| Formula | Symmetry | Method | Result |
|---|---|---|---|
| CoPd2Ge4 | C2/m | PBEsol | volume of the unit cell 215.5 Å³; number of formula units Z 2; volume per atom 15.39 Å³ |
| Cd4Hg2Se2TeS3 | C2 | r²SCAN+D3(BJ) | volume of the unit cell 666.4 Å³; number of atoms in the cell 24 |
| Li8Fe3Pd9 | Pmmm, #47 | r2SCAN | volume of the unit cell (20 atoms) 268.6 Å³; volume per atom 13.43 Å³ |
| La2Rh3Au | R-3m, #166 | r2SCAN | volume of the unit cell (hexagonal axes) 349.9 Å³; number of atoms in the cell 18 |
| Ta2Ir | I4/mmm | LDA | volume of the unit cell 96.77 Å³; number of formula units Z 2 |
| LuAuO2 | R-3m, #166 | HSE06 | volume of the unit cell (hexagonal axes) 190.7 Å³; number of atoms in the cell 12; volume per atom 15.89 Å³ |
| CoNiSi2 | Pmc21 | PBEsol | volume of the unit cell (Z = 2) 92.72 Å³ |
| zinc-blende GaSb | F-43m, #216 | r2SCAN | volume of the unit cell 230.6 Å³; number of atoms in the cell 8 |